Compound	Space group	System	Method	Remark	net magnetization [Bohr magnetons per atom]
NpFrF₆	R-3	-	r²SCAN	-	0.25
Zn₄Au₃Co	P4/mmm	-	r²SCAN	-	0.00
SrBa₃O₄	I4/mmm	-	HSE	-	0.00
Ni₁₂Fe₃Cr	P4/mmm	-	r²SCAN	-	1.27
Pb2MnO2Cl2	I4/mmm	-	LDA+U	-	0.70
IrFe₂Nb	P4/mmm	-	r²SCAN	-	0.00
Fe₇Li₅O₁₂	C2	-	r²SCAN+U	-	0.54
RuCr₃V₂Mn₂	Pmmm	-	PBEsol+SOC	doubtful	0.22
Ag₃Gd	Pmmn	-	r²SCAN	-	0.00
CoFe₇	Im-3m	-	DFT-LDA	-	2.04
FeZr₂Sc	-	(001) surface slab, film thickness ~8 Å, plane indexed on the ordered lattice, Co replacing the outermost Fe atoms	GGA-PBEsol	-	0.07
Hf5Zr2Co2Pd	P4/mbm	-	r²SCAN	-	0.00
FeTh₂B₁₀	Pbam	-	r²SCAN	-	0.00
Cd₃S₂Cl₂	I2₁3	-	r²SCAN+rVV10	-	0.00
PdNi₄FeSb	P4/mmm	-	GGA-PBEsol	-	0.00
Ba₂Ge₂Bi	P2₁/m	-	r²SCAN	-	0.00
Mg2NiH4	Imm2	-	r²SCAN	-	0.00
AgGe4As3	P-43m	-	r²SCAN	-	0.00
Pt₂TaB	P4/nmm	-	r²SCAN	-	0.00
U₂CrNa₂Se₆	C2/m	-	r²SCAN+rVV10	-	0.73
TaNaOCl₄	C2	-	r²SCAN+rVV10	-	0.00
Zr₆NaC₂	R-3m	-	r²SCAN	the magnetic order is undecided	0.04
Ni₂Fe₂Mn₃	Imm2	at 10 GPa	HSE	-	2.56
Fe2Ni3Rh3	Pmmm	-	r²SCAN	-	1.35